| formula | symmetry | functional | result |
|---|---|---|---|
| BaGa2Si2O8 | No. 15 | r2SCAN meta-GGA | electronic permittivity 2.70; ionic permittivity 5.23; refractive index 1.64; birefringence 0.016; reflectance below the gap 0.059; electronic polarisability 16.6 Å³ per formula unit |
| indium(II) chloride | No. 52 | r2SCANh | electronic permittivity 3.20; lowest optical vibration at Γ 16 cm⁻¹; highest vibration at Γ, with the longitudinal shift 349 cm⁻¹ |
| Zn3SeS2 | No. 9 | r2SCAN meta-GGA | electronic permittivity 5.76; ionic permittivity 3.13; refractive index 2.40; birefringence 0.003; reflectance below the gap 0.169; electronic polarisability 18.1 Å³ per formula unit |
| MgSb2Te4 | R-3m | HSE06 hybrid DFT | electronic permittivity 19.0; refractive index 4.36; birefringence 0.823; reflectance below the gap 0.393; electronic polarisability 44.7 Å³ per formula unit |